Calculated properties

Task: estimate the r²SCAN+rVV10 result for Au2TiTe3 [C2/m, monoclinic].
Answer: stiffness coefficient c44 21.0 GPa, stiffness coefficient c55 25.0 GPa, stiffness coefficient c66 10.8 GPa, stiffness coefficient c15 9.1 GPa, stiffness coefficient c25 7.3 GPa and stiffness coefficient c35 9.9 GPa

Q: What does r2SCAN give for Mg2RhPt [Fm-3m, cubic]?
A: The stiffness coefficient c11 is 200 GPa, the stiffness coefficient c12 is 102 GPa and the stiffness coefficient c44 is 86.8 GPa.

Task: estimate the r2SCAN result for NdNiP [P63/mmc].
Answer: stiffness coefficient c11 214 GPa, stiffness coefficient c12 90.2 GPa, stiffness coefficient c13 88.7 GPa, stiffness coefficient c33 153 GPa and stiffness coefficient c44 64.4 GPa

Task: estimate the r2SCAN result for Sc8CoAu2 [C2/m, monoclinic].
Answer: stiffness coefficient c11 125 GPa, stiffness coefficient c12 44.5 GPa, stiffness coefficient c13 49.6 GPa, stiffness coefficient c22 144 GPa, stiffness coefficient c23 52.5 GPa and stiffness coefficient c33 126 GPa